Calculated properties

## Ba2Bi [I4/mmm]
r2SCAN+rVV10 results
total spin moment per formula unit: 0.00 μB

## KLaO4C [P-6m2]
PBEsol results
total magnetic moment: 0.00 μB per formula unit

## NiFe2Tb2Si5 [Ibam]
r2SCAN results
remark: 4f moments left out
magnetic moment: 0.00 μB/formula unit

## NbSe3 (niobium triselenide) [P2_1/m]
revTPSS results
M_tot: 0.00 μB per formula unit

## SmTlS2 [R-3m]
PBE results
remark: 4f moments left out
total spin moment: 0.00 μB per formula unit

## Y3LiC [Pm-3m]
r2SCAN results
magnetic moment per formula unit: 0.00 μB

## MoInO3 [R-3]
r2SCAN+U results
net magnetic moment: 0.00 μB/formula unit

## Ni2NdSbO6 [P6_3/m]
r2SCAN+U+rVV10 results
remark: 4f moments left out
net moment per formula unit: 0.00 μB

## LuCoSi2O7 [Cmme]
PBE+U results
total magnetic moment: 0.00 μB/formula unit

## Ba16Al7TiSnSb7S40 [Cm]
HSEsol results
magnetic moment: 0.00 μB/formula unit

## MgSc3O [Cm]
r2SCAN results
total magnetic moment: 0.8 μB per formula unit

## Mg3Cs2O4 [Ibam]
HSE06 results
magnetic moment: 0.00 μB per formula unit

## La2C2I [P3121]
r2SCAN results
magnetic moment per formula unit: 0.00 μB

## tetrataenite (NiFe)
PBE results
total magnetic moment: 3.15 μB/formula unit

## Mn2NbTe6 [C2/m]
HSE06 results
remark: another spin order may be lower
total magnetic moment: 6.03 μB per formula unit

## IrCr2Te6 [C2/m]
r2SCAN+rVV10 results
M_tot: 0.00 μB per formula unit

## Pd10Mn [C2/m]
r2SCAN results
total magnetic moment per formula unit: 7.68 μB

## Ga2CaP2 [P6_3/mmc]
HSE06 results
total spin moment: 0.00 μB per formula unit

## Cu3CoMo4Nb4Ti4 [P-43m]
HSE06 results
remark: another spin order may be lower
total magnetic moment per formula unit: 1.66 μB

## CsInTe2 [I4/mcm]
r2SCAN results
total spin moment: 0.00 μB/formula unit

## Sr2CaRuO6 [Fm-3m]
r2SCAN results
remark: not the ground state
total magnetic moment per formula unit: 2.0 μB

## CoNa2H5 [P4/mmm]
r2SCAN results
net moment per formula unit: 0.00 μB

## D011 nickel trialuminide
r2SCAN results
magnetic moment: 0.00 μB/formula unit

## Al4Mn3Fe [P4/mmm]
PBEsol results
remark: doubtful: it relaxed to a cell whose proportions differ from the given one's by over 8%
total magnetization per formula unit: 5.97 μB